| compound | symmetry | theory | result |
|---|---|---|---|
| PbGeS₃ | Cc | r²SCAN+rVV10 | unit cell volume (20 atoms) 519.8 Å³ |
| TiNaF₃ | Fddd | r²SCAN+U | unit cell volume (80 atoms) 1130 Å³ |
| Ni₃PtSi₄ | Pm | MS2 | unit cell volume 101.1 Å³; number of formula units Z 1 |
| Nb₃ZrC₂N₂ | P4/mmm | r²SCAN-L | unit cell volume 91.29 Å³; number of atoms in the cell 8 |
| B11 TiAg | P4/nmm | revPBE | unit cell volume 71.76 Å³; number of formula units Z 2 |
| CrPbTeO₆ | C2 | r2SCAN | unit cell volume 246.2 Å³; number of atoms in the cell 18 |
| GaIn₃ | Cmmm | r2SCAN | unit cell volume 194.0 Å³; number of atoms in the cell 8 |
| Mg₃Ca | P6₃/mmc | TM | unit cell volume 207.9 Å³; number of formula units Z 2 |
| HgCd₃Sb₄As₃P | R3m | MACE-MPA-0 (machine-learned potential) | unit cell volume (hexagonal axes, 36 atoms) 981.7 Å³; volume per atom 27.27 Å³ |
| VCrLiO₄F | P1̄ | r²SCAN+U | unit cell volume 185.4 Å³; number of atoms in the cell 16 |
| SnCdMgSeS₂ | Cm | r²SCAN+D3(BJ)-ATM | unit cell volume (Z = 4) 517.4 Å³; volume per atom 21.56 Å³ |
| YGeTe₃ | P3̄1m | r2SCAN | unit cell volume 354.5 Å³; number of atoms in the cell 10 |
| Pb₅InCu₄Ti₆ | Amm2 | r2SCAN | unit cell volume (Z = 2) 592.6 Å³ |
| L10 GaTi | - | r2SCAN | unit cell volume 30.86 Å³; number of formula units Z 1; volume per atom 15.43 Å³ |
| BeZn₂O₃ | P2₁ | r2SCAN | unit cell volume (Z = 4) 237.1 Å³ |
| BSe | F4̄3m | rev-vdW-DF2 | unit cell volume (Z = 4) 123.2 Å³ |